Na$_{3}$Li$_{2}$AgCl$_{6}$ in #12 by DFT (r2SCAN) -> Bader volume averaged over Na sites 8.9 Å3, Bader volume averaged over Li sites 3.9 Å3, Bader volume averaged over Ag sites 19.3 Å3, Bader volume averaged over Cl sites 31.6 Å3
AuAlTe$_{2}$ in #84, N$_{\mathrm{Te}}$, at the chemical potential limit most favorable to the defect by r²SCAN+rVV10 with HSE06 band edges -> energy of defect formation with the Fermi level at the gap centre 2.84 eV
Ba6Te3SeS2 in C2/m, K on Ba's site, site 8j at 0.25 0.33 0.73, in the growth that favours it most by r²SCAN+rVV10 with HSE06 band edges (remark: further charges may be stable) -> energy of defect formation with the Fermi level at the gap centre 0.01 eV
IrZnGe$_{2}$ in #63 by DFT (r2SCAN) -> E$_{f}$ -0.2 eV per atom
Nb$_{2}$VRu$_{3}$ in #123 by DFT (r2SCAN) -> Nb 4d electron count per atom (filled states) 4.1, Nb 4d-band center vs. E$_{F}$ (occupied states) -2.78 eV, V 3d electron count per atom (filled states) 3.8, V 3d-band center vs. E$_{F}$ (occupied states) -2.98 eV, Ru 4d electron count per atom (filled states) 7.3, Ru 4d-band center vs. E$_{F}$ (occupied states) -3.09 eV
Fe2P-type Pt$_{2}$Ge in #189 by DFT (r2SCAN) -> theoretical band gap 0.0 eV
HfPtS$_{2}$Se$_{2}$ in #156 by r²SCAN+D3(BJ) -> lowest zone-centre optic mode frequency (negative when imaginary) 24.70 cm⁻¹
FePa$_{2}$S$_{6}$ in #14 by DFT (r2SCAN) -> VBM-referenced center of mass of the occupied S 3p partial DOS -3.13 eV
TiO$_{2}$(112) [I4$_{1}$/amd]/tetragonal ThOS(001) by r²SCAN+rVV10 with HSE06 band edges -> valence band offset (film relative to the substrate) -2.05 eV, conduction band offset (film relative to the substrate) -0.31 eV
SnSeS$_{4}$ in #10 by BEEF-vdW (remark: doubtful) -> hole effective mass m$_{h}$* harmonically averaged over directions 0.762 m_e
Ac$_{5}$As$_{2}$O$_{10}$Cl in #12 by DFT (r2SCAN) -> E$_{f}$ -3.1 eV per atom
Ag3SAt in P21 by r²SCAN+rVV10 -> avg. Bader charge (Ag) 0.32 e, avg. Bader charge (S) -0.70 e, avg. Bader charge (At) -0.25 e
La$_{2}$Zn$_{2}$Al in #65 by DFT (r2SCAN) -> N(E$_{F}$) 0.94 per eV per atom
CsScTe$_{2}$ in #194 by hybrid DFT (HSE06) -> E$_{f}$ -1.4 eV per atom
Fe$_{13}$Ni$_{3}$ in #38 by DFT (r2SCAN) -> orbital-resolved DOS at E$_{F}$ for Fe 3d (eV⁻¹ per Fe atom) 0.49, orbital-resolved DOS at E$_{F}$ for Ni 3d (eV⁻¹ per Ni atom) 0.94
Ta$_{3}$Pt$_{4}$ in #139, (110) surface, 11.9 Å slab by hybrid DFT (HSE06) -> theoretical band gap 0.0 eV